Task: estimate the HISS+SOC result for a (100)-cut slab of K2CaBr4 (slab thickness of about 12 Å, indexed in the ordered cell, Br atoms nearest the surface replaced with Cl).
Answer: EA 1.2 eV

Task: estimate the r2SCAN+rVV10 result for hexagonal antiperovskite Ba3BiN (11-20) (Ba-terminated, with BaBiN beneath, from the bulk band edges).
Answer: surface EA 1.2 eV

Task: estimate the r2SCAN+U result for orthorhombic Ba4MnTaO8 (010) in Cmmm, No. 65 (Ba2O2-terminated, with MnTaO4 beneath, from the bulk band edges).
Answer: surface EA 1.0 eV

Task: estimate the r²SCAN result for the (100) surface of AgCd2GaO4 in I-42m (7.7 Å film).
Answer: surface EA 6.1 eV